formula & space group & system & theory & remark & result \\
\hline
B2 LuZn & Pm-3m & - & r²SCAN & - & DOS within ~0.4 eV of E_F 0.623 states/eV per atom; ω_max(Γ) of the simulation cell 144.0 cm-1 \\
AuPt12Hf3 & P4/mmm & - & r²SCAN & - & imaginary part of the interband dielectric function at 0.5 eV 41; imaginary part of the interband dielectric function at 0.75 eV 31; imaginary part of the interband dielectric function at 1 eV 30; imaginary part of the interband dielectric function at 1.25 eV 25; imaginary part of the interband dielectric function at 1.5 eV 27; imaginary part of the interband dielectric function at 2 eV 34 \\
ZrCeLiS4 & Imma & - & r²SCAN & - & number of 5d electrons per cerium atom in filled states 1.7; number of 4f electrons per cerium atom in filled states 1.1; number of 4d electrons per zirconium atom in filled states 2.5; number of 3p electrons per sulfur atom in filled states 4.7; barycentre of the filled part of the S 3p band referenced to the Fermi energy -3.46 eV \\
SnCs4Se4 & P-43n & - & r²SCAN+rVV10 & - & net magnetic moment μ 0.00 Bohr magnetons per atom \\
LaPd5 on Ge(110) & - & - & r²SCAN with HSE06 band edges & this method failed its lab check & Schottky barrier Φ_n 0.69 eV; Schottky barrier Φ_p -0.04 eV \\
VNbSi & P4/nmm & - & MACE-MPA-0 (machine-learned potential) & - & wavenumber of the lowest-lying optical phonon at the Brillouin zone centre (negative if imaginary) 101.2 cm-1 \\
PaTmPb2S6 & R3 & - & HSE06 & 4f levels left out & computed energy band gap 2.61 eV \\
SnCsF3 & Pnma & - & r²SCAN & - & rms vibrational amplitude of cesium along a single axis at T = 298 K 0.166 Å; rms vibrational amplitude of tin along a single axis at T = 298 K 0.144 Å; rms vibrational amplitude of fluorine along a single axis at T = 298 K 0.187 Å \\
Cr4GaLiSe8 & F-43m & - & r²SCAN & - & G 31.5 GPa; elastic modulus 81.4 GPa; Poisson's coefficient ν 0.29; density 5.15 g/cm3; bulk modulus −V(∂P/∂V) 65.5 GPa; universal elastic anisotropy index 0.31 \\
K3P & P6_3/mmc & (10-11) face, terminated by K over 2 K & r²SCAN+rVV10 & - & onset of empty surface states below the bulk CB edge 0.31 eV; scalar surface stress ½ Tr f (positive if tensile) 0.4 N/m \\
Si5CGe4 & R3m & -2% uniaxial strain along [0001] & GFN1-xTB (tight binding) & - & DOS within ~0.2 eV of E_F 0.053 states/eV per atom; strain-induced change in total energy 3.794 meV per atom; stress along the uniaxial loading direction (positive for tension) -2.999 GPa \\
ordered Sr0.5Ca0.5P & P-62m & (10-11) face & r²SCAN & - & surface energy γ 0.86 J/m^2 \\